Simulation summary

We ran r2SCAN meta-GGA on MgCaSi2O6 diopside and found that its bulk modulus B is 116 GPa. Measurements on it find a bulk modulus of 114 GPa (diopside, 298 K, isothermal). When CuPO3F in P-1, No. 2 is calculated with r2SCAN meta-GGA, the bulk modulus B is 35 GPa. When Al3In2LiS8 in R3m, No. 160 is calculated with r2SCAN+rVV10, the bulk modulus B is 77 GPa. When AlZr3C2 MAX phase in P6_3/mmc, No. 194 is calculated with r2SCAN+rVV10, the bulk modulus B is 152 GPa. We ran r2SCAN meta-GGA on Pd2CaAsP in I4mm, No. 107 and found that its bulk modulus B is 108 GPa. We ran MACE-MPA-0 (machine-learned potential) on BaSbAs in P2_1/m, No. 11 and found that its bulk modulus B is 33 GPa. We ran r2SCAN meta-GGA on pentlandite-type PdCo8S8 and found that its bulk modulus B is 90 GPa. When CuRbCs4O2Se in P4/mmm, No. 123 is calculated with DFT (PBEsol), the bulk modulus B is 22 GPa. When Ti2RhIr in Cmmm is calculated with r2SCAN meta-GGA, the bulk modulus B is 226 GPa. When Sn4IrY2 in Amm2, No. 38 is calculated with r2SCAN meta-GGA, the bulk modulus B is 76 GPa. We ran r2SCAN+U on KNi2TiO7As in R-3, No. 148 and found that its bulk modulus B is 97 GPa. We ran PET-MAD-S 1.6 (machine-learned potential) on SrCaMg4In2Sn2 in Amm2 and found that its bulk modulus B is 39 GPa. We ran r2SCAN+rVV10 on PtLa6Se3S2 in C2/m, No. 12 and found that its bulk modulus B is 76 GPa. When TbBa2SbO6 in Fm-3m, No. 225 is calculated with r2SCAN meta-GGA, the bulk modulus B is 145 GPa. We ran r2SCAN+D4 on Zr2SBr2 in R-3m, No. 166 and found that its bulk modulus B is 45 GPa. When FeRbCl3 in Pm-3m, No. 221 is calculated with DFT (PBEsol), the bulk modulus B is 42 GPa. When rock-salt InSb in Fm-3m is calculated with MACE-MPA-0 (machine-learned potential), the bulk modulus B is 46 GPa. When InSb (zincblende, F-43m) is measured, the bulk modulus is 47.4 GPa. We ran r2SCAN meta-GGA on NbBa3O6 in P1, No. 1 and found that its bulk modulus B is 83 GPa. We ran HSE06 hybrid DFT on InWO4 in Cmmm, No. 65 and found that its bulk modulus B is 220 GPa. We ran r2SCAN meta-GGA on VBi3O7 in P-1, No. 2 and found that its bulk modulus B is 36 GPa. We ran PET-MAD-S 1.6 (machine-learned potential) on Ru3WNbTi in P4mm, No. 99 and found that its bulk modulus B is 198 GPa. We ran r2SCAN meta-GGA on NdHF10B2 in P2_1/m, No. 11 and found that its bulk modulus B is 44 GPa. We ran r2SCAN meta-GGA on NiSc2P in Amm2, No. 38 and found that its bulk modulus B is 118 GPa. When Au2PdTi in Pmmn, No. 59 is calculated with r2SCAN meta-GGA, the bulk modulus B is 173 GPa.